DFT results

According to r2SCAN, MgSrPF [P4/nmm, tetragonal] has a median photon energy of the optical transitions of 5.236 eV.
According to PBEsol, BaCaAl4Se4Te4 [C222] has a median photon energy of the optical transitions of 4.726 eV.
At the r2SCAN level, Pb3CdSSe3 [Amm2, orthorhombic] (Amm2 ordered phase) shows a median photon energy of the optical transitions of 3.204 eV.
According to B3LYP, ordered Ga2Se2Te0.5S0.5 [Pmm2, orthorhombic] (2/2 SL) has a median photon energy of the optical transitions of 6.423 eV.
According to r2SCAN, HfTi3O8 [P422] (on the lattice of HfZr3O8) has a median photon energy of the optical transitions of 5.596 eV.
At the rev-vdW-DF2 level, zirconium titanium platinum sulfide (Zr2TiPtS8) [P2/m, monoclinic] shows a median photon energy of the optical transitions of 2.472 eV.
At the HSE06 level, Ca4GeTe2S3 [C2] shows a median photon energy of the optical transitions of 5.687 eV and a mixing enthalpy with respect to I4 Ca4GeS5 and I4 Ca4GeTe5 of 62.40 meV per atom.
According to HSE06, Ga2AlAsSb2 [P1] has a median photon energy of the optical transitions of 4.118 eV.
At the mTASK level, TiCaP2O8 [C2/m, monoclinic] (biaxial ε∥ = +3.6%, (100) plane) shows a median photon energy of the optical transitions of 11.34 eV.
According to rev-vdW-DF2, scandium indium sulfide (ScInS3) [Cmc21, orthorhombic] has a median photon energy of the optical transitions of 4.590 eV.
At the MS1 level, barium lead oxide (BaPb2O3) [C2/c, monoclinic] (at 2 GPa) shows a median photon energy of the optical transitions of 5.179 eV.
According to PBEsol, CdSrH4F8 [F222, orthorhombic] has a median photon energy of the optical transitions of 14.52 eV, a mixing enthalpy with respect to Fddd SrH2F4 and Fddd CdH2F4 of 2.193 meV per atom, a GH of 17.75 GPa, a modulus of elasticity (Hill average) of 48.33 GPa, a max. Γ phonon freq. (computed cell) of 1692 cm-1 and a Poisson's ratio from the Hill-averaged bulk and shear moduli of 0.362.
At the HSE06+D3(BJ) level, GeS2 [P42/nmc] shows a median photon energy of the optical transitions of 7.165 eV.
At the r2SCAN level, CuPN2 [I-42d, tetragonal] (biaxial ε∥ = +1.2%, (001) plane) shows a median photon energy of the optical transitions of 8.389 eV, a strain energy of 2.142 meV per atom and an avg. in-plane stress (+ = tension) of 3.273 GPa.
According to rev-vdW-DF2, SiNH6F [R3m, rhombohedral] has a median photon energy of the optical transitions of 9.860 eV.
According to LDA, Ga2ZnS2TeSe [P1, triclinic] (+1.6% strain applied along the [001] axis) has a median photon energy of the optical transitions of 4.687 eV.